DFT results

Formula & Symmetry & expt. & Functional & Result \\
\hline
YbAl2 & Fd-3m & a = 7.877 Å (Cu2Mg type) & vdW-DF-cx & lattice parameter a 7.807 Å \\
MnBaO$_{3}$ & P6$_{3}$mc, no. 186 & a = 5.672 Å (α, BaNiO3 type, X-ray diffraction) & vdW-DF2 & lattice parameter a 5.854 Å; length of lattice vector c 4.910 Å \\